Simulation summary

WSeTe/ZrSeS vdW heterojunction by HSE06 with r²SCAN's spin-orbit shift (remark: unreliable, as it has next to no gap) → calculated band gap of ZrSeS 1.38 eV, calculated band gap of WSeTe 1.49 eV